Simulation summary

Ba3Sn2O7 in I4/mmm, Ba vacancy, site 4e at 0 0 0.19 | r2SCAN with HSE06 band edges (remark: further charges may be stable) | (−/2−) charge transition level above the VBM: 1.10 eV | (−/2−) charge transition level below the CBM: 2.44 eV
InGaZnO4 in P2/m, F on O's site next to N on O's site, an ordered alloy | r2SCAN (remark: F_O–N_O(+4) may not be converged) | (4+/3+) charge transition level above the VBM: -0.68 eV
wurtzite AlN in P63mc, Ru incorporated on the Al sublattice (Ru_Al) | r2SCAN with HSE06 band edges | (3+/2+) charge transition level above the VBM: 0.32 eV | (3+/2+) charge transition level below the CBM: 5.28 eV | (2+/+) charge transition level above the VBM: 1.10 eV | (2+/+) charge transition level below the CBM: 4.50 eV | (+/0) charge transition level above the VBM: 2.96 eV | (+/0) charge transition level below the CBM: 2.64 eV
In2Cu2TeS3 in C2, F incorporated on the S sublattice (F_S), site 4c at 0.25 0.73 0.73 | r2SCAN with HSE06 band edges (remark: further charges may be stable) | (+/−) charge transition level above the VBM: 0.94 eV | (+/−) charge transition level below the CBM: 0.10 eV
Cu2CdSiTe2Se2 in Fmm2, Li on Cd's site | HSE06 | (0/−) charge transition level above the VBM: 0.04 eV | (0/−) charge transition level below the CBM: 1.14 eV
IrYF6 in R-3, O incorporated on the F sublattice (O_F) | HSE06 | (+/0) charge transition level above the VBM: 0.33 eV | (+/0) charge transition level below the CBM: 4.16 eV | (0/−) charge transition level above the VBM: 2.23 eV | (0/−) charge transition level below the CBM: 2.27 eV
Be2Si2AsP3 in C2, vanadium incorporated on the Be sublattice | HSE06 | (+/0) charge transition level above the VBM: 1.04 eV | (+/0) charge transition level below the CBM: 0.64 eV
CsAgCl2 in Cmcm, Cl vacancy, site 4c at 0 0.72 0.25 | DD-RSH-CAM | (+/−) charge transition level above the VBM: 3.48 eV | (+/−) charge transition level below the CBM: 2.26 eV
Cu2HgGeSeS3 in Cm, Cu vacancy | HSE06 | (0/−) charge transition level above the VBM: 0.04 eV | (0/−) charge transition level below the CBM: 0.90 eV
In2CaO4 in Fd-3m, Mg incorporated on the In sublattice (Mg_In) | r2SCAN with HSE06 band edges (remark: further charges may be stable) | (0/−) charge transition level above the VBM: 1.19 eV | (0/−) charge transition level below the CBM: 2.37 eV
ScBiO4 in Cmmm, Sc-on-Bi antisite (Sc_Bi) | HSE06 | (−/2−) charge transition level above the VBM: 1.17 eV | (−/2−) charge transition level below the CBM: 0.58 eV
CaH2P2O7 in C2/c, F incorporated on the O sublattice (F_O), site 8f at 0.09 0.24 0.6 | DD-RSH-CAM | (+/−) charge transition level above the VBM: 7.22 eV | (+/−) charge transition level below the CBM: 3.46 eV
chalcopyrite MgGeP2, Mg vacancy defect (Vac_Mg) | HSE06 | (4+/2+) charge transition level above the VBM: 0.08 eV | (4+/2+) charge transition level below the CBM: 2.03 eV | (2+/+) charge transition level above the VBM: 0.64 eV | (2+/+) charge transition level below the CBM: 1.47 eV | (−/2−) charge transition level above the VBM: 0.90 eV | (−/2−) charge transition level below the CBM: 1.21 eV
Cu6As4S9 in P1, Fe on As's site, site 1a at 0.87 0.29 0.37 | DD-RSH-CAM | (−/2−) charge transition level above the VBM: 1.12 eV | (−/2−) charge transition level below the CBM: 0.15 eV
a-AlO (atomic ratio Al:O = 40:60), Sc incorporated on the Al site (Sc_Al), mean over sites | HSE06 (remark: this method failed its lab check; a learned potential made the glass; often metastable) | (0/−) charge transition level above the VBM: 5.61 eV | (0/−) charge transition level below the CBM: -0.15 eV
zinc-blende CdTe in F-43m, Cl on Te's site next to Cl on Te's site | HSE06 (remark: the host may rearrange around Cl_Te–Cl_Te(0)) | (2+/0) charge transition level above the VBM: 1.30 eV | (2+/0) charge transition level below the CBM: 0.21 eV